r2SCAN predicts that Au2HgSiS3Te (Cm) (+2.25% isotropic strain within the (001) plane) (remark: without LO-TO splitting) has a maximum zone-center phonon frequency (no LO-TO splitting) of 505 cm-1.
HSE06 predicts that Li5CdCu4 (Cmmm) (remark: without LO-TO splitting) has a maximum zone-center phonon frequency (no LO-TO splitting) of 420 cm-1.
MACE-MPA-0 (machine-learned potential) gives HgCdSTe (R3m) (remark: without LO-TO splitting) a maximum zone-center phonon frequency (no LO-TO splitting) of 245 cm-1.
LDA gives Pb2SnSTe2 (P3m1) (under biaxial strain of +1.6% in the (0001) plane, other dimensions fixed) (remark: without LO-TO splitting) a maximum zone-center phonon frequency (no LO-TO splitting) of 173 cm-1.
HSE06 predicts that MgZrCo4 (F-43m) (remark: doubtful: the run may have ended in a false, metastable or unconverged electronic or spin state; without LO-TO splitting) has a maximum zone-center phonon frequency (no LO-TO splitting) of 322 cm-1.
r2SCAN gives K2MgZnSTe2 (Cm) (remark: without LO-TO splitting) a maximum zone-center phonon frequency (no LO-TO splitting) of 392 cm-1.
r2SCAN predicts that Cs2NaAgF6 (Fm-3m) (remark: without LO-TO splitting) has a maximum zone-center phonon frequency (no LO-TO splitting) of 433 cm-1.
r2SCAN predicts that μ-Ta7Fe6 (remark: without LO-TO splitting) has a maximum zone-center phonon frequency (no LO-TO splitting) of 338 cm-1.
r2SCAN predicts that CaSnP4O12 (C2/c) (remark: has imaginary modes; without LO-TO splitting) has a maximum zone-center phonon frequency (no LO-TO splitting) of 1291 cm-1.
r2SCAN predicts that Bi6ZnO8(SO4)2 (C2) (remark: without LO-TO splitting) has a maximum zone-center phonon frequency (no LO-TO splitting) of 1165 cm-1.
SG4 gives NiAlP (F-43m) (remark: without LO-TO splitting) a maximum zone-center phonon frequency (no LO-TO splitting) of 325 cm-1.
PBEsol predicts that HfTiCu (P4/nmm) (remark: without LO-TO splitting) has a maximum zone-center phonon frequency (no LO-TO splitting) of 292 cm-1.